{"formula": "bulk Janus 2H-molybdenum sulfide selenide", "case": "v(Se), optimal growth conditions for forming the defect", "xc": "r²SCAN+rVV10 with HSE06 band edges", "formation energy for E_F in the middle of the band gap [eV]": 1.69}
{"formula": "magnesium zinc oxide Mg4ZnO5", "sg": "I4/m", "xc": "DFT-r2SCAN", "remark": "without LO-TO splitting", "highest Γ-point phonon frequency [cm-1]": 540}